DFT results

## GaCo2Nb2 (space group Immm)
r²SCAN results
unscreened plasma energy of free electrons: 4.34 eV
least unscreened plasma energy over polarisations: 3.81 eV
lowest plasmon: 16.77 eV
sunlight absorbed by an opaque piece: 39 %
daylight through a 10 nm film: 18 %
width of hyperbolic range: 0.00 eV

## AlIr5Sc2B2 (space group P4/mbm), 193Ir Mössbauer effect
r²SCAN results
mean isomer shift against Ir metal: -0.07 mm/s

## NiZr5 (space group P4/mmm)
r²SCAN results
mean Bader basin volume (Zr): 21.0 Å³
mean Bader basin volume (Ni): 19.2 Å³

## IrWSi (space group Pnma), H_i defect
r²SCAN results
binding energy of one added H atom: -0.83 eV
volume that one added H atom takes up: 1.7 Å³
change of the cell's net moment with one H atom added: 1.46 μB

## InCu2Ti2 (space group P4/mbm)
r²SCAN results
bulk modulus: 128 GPa

## ZnIrFe2 (space group P4/mmm)
r²SCAN results
elastic constant (C11): 240 GPa
elastic constant (C12): 191 GPa
elastic constant (C13): 157 GPa
elastic constant (C33): 260 GPa
elastic constant (C44): 121 GPa
elastic constant (C66): 134 GPa

## Al7Ag2La3 (space group R-3m)
r²SCAN results
width of hyperbolic range: 0.00 eV
mean interband ε2 from 800 to 2500 nm: 37

## magnesium orthovanadate (space group R-3m), Vac_Mg defect
r2SCAN with HSE06 band edges results
remark: further charges may be stable
emission width at 300 K (electron capture at charge -1): 0.61 eV

## Ni6CoFe3 (space group P21/m)
r²SCAN results
mean Bader charge (Fe): 0.42 e
mean Bader charge (Co): 0.08 e
mean Bader charge (Ni): -0.22 e

## film of Nd2O2Se(0001) on TaVO5(010)
r2SCAN+rVV10 with HSE06 band edges results
remark: 4f levels left out
valence offset (film less substrate): 2.97 eV
conduction offset (film less substrate): 2.45 eV

## Sn2BF7 (space group Pnma)
r2SCAN+rVV10 results
electrons per atom (filled shells, Sn 5s): 1.7
band centre from the valence band top (filled shells, Sn 5s): -2.64 eV
electrons per atom (filled shells, Sn 5p): 0.8
band centre from the valence band top (filled shells, Sn 5p): -3.08 eV
electrons per atom (filled shells, B 2p): 0.8
band centre from the valence band top (filled shells, B 2p): -6.54 eV

## SnHgCl4 (space group C2/c)
r2SCAN+rVV10 results
band centre from the valence band top (filled shells, Cl 3p): -2.31 eV

## AgO2F (space group P21)
r2SCAN+rVV10 results
energy above hull: 78 meV/atom
cohesive energy: 2.98 eV/atom
density: 4.91 g/cm³

## Ba6PdAg2Au (space group P21/c)
r²SCAN results
electrons per atom (filled shells, Au 5d): 9.8
band centre from the Fermi level (filled shells, Au 5d): -4.88 eV

## PdZnF6 (space group R-3), T = 300 K
r²SCAN results
cubic forces at classical thermal displacements percent of harmonic: 17
four phonon percent of heat carrying phonons scattering: 9
tunnelling percent of conductivity: 4

## NiMn22C6 (space group Fm-3m)
r²SCAN results
field gradient Vzz (Ni): 0.34 ×10²¹ V/m²
field gradient's asymmetry (Ni): 0.23
quadrupole coupling size (Ni): 1.32 MHz
highest NQR line (Ni): 0.668 MHz
field gradient Vzz (C): 0.65 ×10²¹ V/m²
field gradient's asymmetry (C): 0.27

## In2AuIrMg4 (space group P-6m2)
r²SCAN results
volume: 20.0 Å³ per atom

## InTiF5 (space group Immm)
r2SCAN+U results
remark: elastically unstable
elastic constant (C44): 1.1 GPa
elastic constant (C55): -1.4 GPa
elastic constant (C66): 12.8 GPa

## Hg2Cs (space group Imma)
r²SCAN results
mean Bader basin volume (Cs): 39.7 Å³
mean Bader basin volume (Hg): 37.6 Å³

## VMgF4 (space group Cmmm)
r2SCAN+U results
shear modulus: 41.0 GPa
Young's modulus: 109 GPa
Poisson ratio: 0.33
density: 3.58 g/cm³
hydrostatic bulk modulus: 106 GPa
universal anisotropy index: 2.8

## AuSeO3 (space group P-1), V_O defect, Wyckoff position 2i (0.27, 0.66, 0.46), chemical potentials set by the decomposition products
r2SCAN+rVV10 with HSE06 band edges results
remark: further charges may be stable
formation energy with Fermi level in mid gap: 0.95 eV

## In8PtO8 (space group Fm-3m), n-type conduction
HSE06 with spin–orbit coupling results
Seebeck coefficient at 900 K (doping 1e+18 per cm³): -405 μV/K
Seebeck coefficient at 900 K (doping 1e+19 per cm³): -216 μV/K
Seebeck coefficient at 900 K (doping 1e+20 per cm³): -77 μV/K

## ordered MgSiAs1.5P0.5 (space group C2)
GW (G₀W₀@r2SCAN) results
calculated least direct gap: 2.14 eV
quasiparticle weight at valence top: 0.77
quasiparticle weight at conduction bottom: 0.79
calculated band gap with spin-orbit coupling: 2.11 eV
calculated least direct gap with spin-orbit coupling: 2.11 eV

## HfAgSi (space group P-6m2)
PBEsol results
volume: 16.7 Å³ per atom